{"compound": "zinc-blende AlAs", "space_group": "F-43m", "system": "at 1.5 GPa", "lab value": "AlAs (zincblende, F-43m) at ambient pressure: thermal conductivity 0.8 W/(cm K)", "method": "PET-OMat-S (machine-learned potential)", "mean lattice thermal conductivity at 300 K [W/(m K)]": 74.67, "mean lattice thermal conductivity at 300 K with a single isotope of each element [W/(m K)]": 74.67}